Calculated properties

Task: estimate the r²SCAN result for calcite-type InBO3(10-14).
Answer: surface energy 0.92 J/m2

Task: estimate the r²SCAN result for tetragonal BaTe2(100) (space group I4/mcm).
Answer: surface energy 0.42 J/m2

Task: estimate the r²SCAN result for tetragonal MoTa5(110) (space group P4/mmm) (6.9 Å film).
Answer: surface energy 2.70 J/m2

Q: What does r2SCAN+rVV10 give for the (201) surface of Tl2PdAs4Se8 (space group C2/c) (remark: may be polar)?
A: The surface energy is 0.29 J/m2.

Q: What does r2SCAN+rVV10 give for orthorhombic NiIr2La2(100) (space group Immm) (8.5 Å film)?
A: The surface energy is 1.55 J/m2.

Q: What does optB86b-vdW give for the (110) surface of AgCuSn (space group F-43m) (6.4 Å film) (remark: doubtful: it includes the strain energy of another functional's geometry)?
A: The surface energy is 0.97 J/m2.

Task: estimate the r²SCAN result for monoclinic Zn3TeS2(010) (space group Cc).
Answer: surface energy 0.36 J/m2

Q: What does r2SCAN+SOC give for tetragonal AuCs5Br4(100) (space group I4/mmm) (10.2 Å film) (remark: doubtful: it includes the strain energy of another functional's geometry)?
A: The surface energy is 0.19 J/m2.

Q: What does GGA-PBEsol give for orthorhombic CdAg4Ba(201) (space group Cmmm)?
A: The surface energy is 0.74 J/m2.

Q: What does r2SCAN+rVV10 give for the (411) surface of Gd3Pd4Si4 (space group Immm)?
A: The surface energy is 1.60 J/m2.

Q: What does r²SCAN give for defect chalcopyrite Ga2ZnS4(100) (space group I-4)?
A: The surface energy is 0.62 J/m2.

Task: estimate the r2SCAN+SOC result for rhombohedral GaZr2N(11-20) (space group R3m) (9.7 Å film) (remark: doubtful: it includes the strain energy of another functional's geometry).
Answer: surface energy 1.81 J/m2

Task: estimate the r2SCAN+U+rVV10 result for monoclinic NiN2O6(101) (space group P21/c).
Answer: surface energy 0.53 J/m2

Task: estimate the r²SCAN result for the (110) surface of Sc6S5 (space group C2/m) (5.2 Å film).
Answer: surface energy 1.20 J/m2

Task: estimate the r2SCAN+rVV10 result for monoclinic PbS5(10-1) (space group P21/m).
Answer: surface energy 0.21 J/m2

Q: What does r²SCAN give for orthorhombic MnReB4(101) (space group Pmmn)?
A: The surface energy is 2.96 J/m2.

Q: What does r²SCAN give for orthorhombic La3B2N4(100) (space group Immm) (terminated by La3B2N4 over La3B2N4)?
A: The surface energy is 1.23 J/m2.

Task: estimate the r²SCAN result for half-Heusler IrTiSb(110) (terminated by IrTiSb over IrTiSb).
Answer: surface energy 1.76 J/m2

Q: What does r²SCAN give for Heusler InAg2La(100)?
A: The surface energy is 1.05 J/m2.

Q: What does LDA give for monoclinic InPdBa(010) (space group C2/m) (4.7 Å film) (remark: doubtful: it includes the strain energy of another functional's geometry)?
A: The surface energy is 0.97 J/m2.

Q: What does GGA-PBEsol give for the (100) surface of Rb4OBr2 (space group I4/mmm) (13.5 Å film)?
A: The surface energy is 0.15 J/m2.

Task: estimate the r²SCAN result for rhombohedral Ir3Th(01-18) (space group R-3m).
Answer: surface energy 2.10 J/m2

Q: What does r²SCAN give for α-Zn2BaAs2(101) (remark: may be polar)?
A: The surface energy is 0.71 J/m2.

Q: What does r²SCAN give for rhombohedral Hf3Cu4O8(0001) (space group R-3m) (remark: may be polar)?
A: The surface energy is 1.71 J/m2.

Q: What does r²SCAN give for tetragonal Cs5HF4(110) (space group I4/m) (6.7 Å film)?
A: The surface energy is 0.24 J/m2.

Q: What does r2SCAN+rVV10 give for the (111) surface of ThSb (space group Fm-3m) (ending in half a plane of Sb over Th)?
A: The surface energy is 1.61 J/m2.

Task: estimate the r2SCAN+rVV10 result for orthorhombic Ba3O(010) (space group Cmme) (terminated by half a plane of Ba over Ba and O).
Answer: surface energy 0.40 J/m2

Q: What does LDA give for the (111) surface of AuGa2 (space group Fm-3m) (14.0 Å film) (remark: doubtful: it includes the strain energy of another functional's geometry)?
A: The surface energy is 0.87 J/m2.

Q: What does r²SCAN give for the (10-12) surface of SrCuAs (space group P63/mmc) (ending in CuAs over 2 Sr)?
A: The surface energy is 0.82 J/m2.

Task: estimate the r²SCAN result for the (101) surface of LiZnBeAlS4 (space group I-4).
Answer: surface energy 0.63 J/m2

Q: What does r2SCAN+rVV10 give for cubic NbNOF6(100) (space group I213)?
A: The surface energy is 0.21 J/m2.

Task: estimate the r2SCAN+U result for monoclinic MoCrGa2O6(110) (space group C2/c) (terminated by O over Cr).
Answer: surface energy 1.57 J/m2